First-principles data

formula & space group & theory & remark & result \\
\hline
Na2CuP & Cmcm & HSEsol & - & unit cell volume (Z = 4) 308.0 Å³ \\
AlInAsSb & #11 & PET-OMat-S (machine-learned potential) & - & unit cell volume 199.1 Å³; number of formula units Z 2 \\
2H-ScCuO2 & P63/mmc & rigid-ion Morse (force field) & - & unit-cell volume 101.8 Å³; number of formula units Z 2 \\
ScGe$_{2}$SbSe$_{5}$ & #8 & ωB97X & - & unit cell volume (18 atoms) 520.3 Å³ \\
V$_{2}$SeS & #12 & PBEsol & - & unit cell volume 224.4 Å³; number of formula units Z 4; volume per atom 14.03 Å³ \\
Ga$_{3}$In$_{3}$P$_{2}$As$_{4}$ & #156 & PBEsol & - & unit cell volume 294.2 Å³; number of atoms in the cell 12 \\
C & R-3m & GFN1-xTB (tight binding) & - & volume of the conventional unit cell (hexagonal axes, 12 atoms) 103.3 Å³ \\
hcp tungsten & - & RPBE & - & cell volume V 33.38 Å³; number of atoms in the cell 2; volume per atom 16.69 Å³ \\
MgAlVS$_{4}$ (magnesium aluminum vanadium sulfide) & #74 & r2SCAN & - & unit cell volume 534.2 Å³; number of formula units Z 4 \\
SClF$_{3}$ & #215 & r2SCAN+D4 & - & unit cell volume (Z = 4) 434.2 Å³ \\
ScMgSe$_{2}$I & #119 & LAK & - & cell volume V 304.9 Å³; number of atoms in the cell 10 \\
intermetallic FeRu$_{4}$CoAl$_{6}$ & #38 & HSE06 & not the ground state; doubtful & unit-cell volume (24 atoms) 312.7 Å³ \\